According to DD-r2SCANH with spin-orbit coupling, LaSb3S6 in P21/m has a bandgap difference (lowest direct − fundamental, DD-r2SCANH) of 0.02 eV.
At the r2SCAN+U level, tetragonal BaMn4O8 in I4/m, No. 87 shows an elastic stiffness constant C11 of 230 GPa, an elastic stiffness constant C12 of 148 GPa, an elastic stiffness constant C13 of 104 GPa, an elastic stiffness constant C33 of 339 GPa, an elastic stiffness constant C44 of 67.8 GPa and an elastic stiffness constant C66 of 63.9 GPa.
At the r²SCAN level, monoclinic Zr3Ti2TaN6 in C2/m, No. 12 shows a reflectance at 450 nm of 68 %, a reflectance at 550 nm of 84 %, a reflectance at 633 nm of 88 % and a reflectance at 650 nm of 88 %.
At the r²SCAN level, YMg4Ag2 in P42/mnm shows an imaginary part of the interband dielectric function at 3 eV of 7.0 and an imaginary part of the interband dielectric function at 5 eV of 2.9.
According to r²SCAN, orthorhombic Rb2PdOSe in Imm2, No. 44 has a ΔEf of -1.01 eV per atom.
At the r2SCAN+rVV10 level, monoclinic C12H15N3O7S in P21, No. 4 shows a CBM effective mass of 7.70 mₑ.
At the r²SCAN level, Ta2VW3 in P4/mmm shows a distance between the nearest vanadium and tungsten atoms of 2.70 angstrom and a distance between the nearest tantalum and tungsten atoms of 2.77 angstrom.
According to GGA-PBEsol, B1 barium monoxide (+1.5% shear deformation between [001] and [110]) has a minimum optical phonon frequency ω_min at the Γ point (imaginary modes negative) of 77.80 cm-1.